First-principles data

## Ga₄C in Pm3̄m, #221
MS2 results
volume of the conventional unit cell (Z = 1): 79.95 Å³
volume per atom: 15.99 Å³

## WN in P6₃/mmc, #194
mBEEF results
volume of the conventional unit cell (Z = 4): 79.08 Å³

## ZrNBr in Pmmn
r2SCAN+rVV10 results
volume of the conventional unit cell (Z = 2): 129.2 Å³

## stannite Cu2ZnSiS4 in I-42m
r2SCAN+SOC results
volume of the conventional unit cell: 286.3 Å³
number of formula units Z: 2

## Y₇Ir₂Te₂ in Imm2, #44
PET-OMAD-S (machine-learned potential) results
volume of the conventional unit cell (22 atoms): 570.5 Å³

## C₆H₁₈Si₂Te in C2/c, #15
PET-MAD-S 1.6+D3(BJ) (machine-learned potential) results
volume of the conventional unit cell (108 atoms): 1153 Å³

## Al₂SeS in P3̄m1, #164
PBE+D3(BJ) results
volume of the conventional unit cell: 183.5 Å³
number of formula units Z: 2
volume per atom: 22.94 Å³

## Tl₄Au₆Se₅ in P31m, #157
r2SCAN+rVV10 results
volume of the conventional unit cell: 410.7 Å³
number of atoms in the cell: 15
volume per atom: 27.38 Å³

## Ti₃GaAl₂ in P2/m, #10
PBE results
volume of the conventional unit cell (6 atoms): 96.25 Å³

## La₂Ti₂O₅Te₂ in I4/mmm, #139
HSE06 results
volume of the conventional unit cell (22 atoms): 430.1 Å³

## Ta2WRe4Al in I4/mmm
r²SCAN results
volume of the conventional unit cell: 248.0 Å³
number of formula units Z: 2

## YZrSiS2 in P4/nmm
r²SCAN results
volume of the conventional unit cell: 199.3 Å³
number of atoms in the cell: 10

## YCu₃ in Pmmn, #59
r²SCAN results
volume of the conventional unit cell (8 atoms): 132.0 Å³

## Be₂CdZn₂S₅ in R3m, #160
r2SCAN+D4 results
volume of the conventional unit cell (hexagonal axes): 549.0 Å³
number of formula units Z: 3
volume per atom: 18.30 Å³

## NiSiP₂ in P3m1, #156
PET-OMat-S (machine-learned potential) results
volume of the conventional unit cell: 67.78 Å³
number of formula units Z: 1
volume per atom: 16.95 Å³

## Bi₂(SeO₃)₂(SeO₄) in C2/c, #15
r²SCAN results
volume of the conventional unit cell: 901.2 Å³
number of atoms in the cell: 60

## L21 MnPd₂Ge
HSE06 results
volume of the conventional unit cell (Z = 4): 240.2 Å³

## HfFe₂Be₃ in P6/mmm, #191
r²SCAN results
volume of the conventional unit cell: 69.78 Å³
number of formula units Z: 1
volume per atom: 11.63 Å³

## Rb₂LiTaSe₄ in Fddd, #70
r2SCAN+rVV10 results
volume of the conventional unit cell: 2028 Å³
number of formula units Z: 8

## NbMnIrAl in F4̄3m, #216
r²SCAN results
volume of the conventional unit cell: 225.5 Å³
number of atoms in the cell: 16

## RuCoSi2 in P4/mmm
PBEsol results
volume of the conventional unit cell (4 atoms): 45.60 Å³

## Ni₃In₂ in P6₃/mmc, #194
r²SCAN results
volume of the conventional unit cell: 603.6 Å³
number of formula units Z: 8
volume per atom: 15.09 Å³

## AlB₃N₄ in P6̄m2, #187
rev-vdW-DF2 results
volume of the conventional unit cell (Z = 1): 85.82 Å³

## MnCoP in P4/nmm, #129
MACE-MPA-0 (machine-learned potential) results
volume of the conventional unit cell: 70.92 Å³
number of atoms in the cell: 6

## alpha-La
rVV10 results
volume of the conventional unit cell (4 atoms): 151.4 Å³

## SiF₄ in I4̄3m, #217
HSE06+D3 results
remark: doubtful: two programs disagree under rVV10
volume of the conventional unit cell: 159.6 Å³
number of formula units Z: 2

## Zn2STe in P-4m2
rev-vdW-DF2 results
volume of the conventional unit cell: 96.44 Å³
number of formula units Z: 1

## Mo₂WO₉ in P3̄m1, #164
r²SCAN results
volume of the conventional unit cell (12 atoms): 163.6 Å³

## CrIr3 in P63/mmc
r²SCAN results
volume of the conventional unit cell: 109.4 Å³
number of atoms in the cell: 8
volume per atom: 13.67 Å³

## Cd₄TeSe₃ in P4̄3m, #215
PBEsol results
volume of the conventional unit cell: 237.5 Å³
number of formula units Z: 1

## Cu5SeS4 in R-3m
r2SCAN+rVV10 results
volume of the conventional unit cell (hexagonal axes): 1028 Å³
number of formula units Z: 6

## ZrH₂Cl₃ in P6₃/mmc, #194
r2SCAN+rVV10 results
volume of the conventional unit cell (12 atoms): 266.6 Å³
volume per atom: 22.22 Å³